Computed values

At the GFN1-xTB (tight binding) level, AgI (space group F-43m) shows a unit cell volume of 287.7 Å³ and a number of formula units Z of 4.

At the r²SCAN level, Hf3O5 (space group C2) shows a unit cell volume (160 atoms) of 1974 Å³.

At the PET-MAD-S 1.6 (machine-learned potential) level, RaCd2P2 (space group P-3m1) shows a unit cell volume of 135.8 Å³ and a number of formula units Z of 1.

At the r²SCAN level, Au1 C1 K1 (space group Cmcm, #63) shows a unit cell volume (48 atoms) of 1184 Å³ and a volume per atom of 24.66 Å³.

At the PET-OMat-S (machine-learned potential) level, As2 Ga4 P1 Sb1 (space group Cm, #8) shows a unit cell volume (16 atoms) of 392.5 Å³.

According to PET-MAD-S 1.6 (machine-learned potential), W (space group Fm3̄m, #225) has a unit cell volume of 64.60 Å³, a number of atoms in the cell of 4 and a volume per atom of 16.15 Å³.

According to r²SCAN, K1 Pb4 Se5 (space group I4/m, #87) has a unit cell volume of 589.2 Å³ and a number of formula units Z of 2.

According to r²SCAN, Ir3Al (space group Imm2) has a unit cell volume of 112.1 Å³ and a number of formula units Z of 2.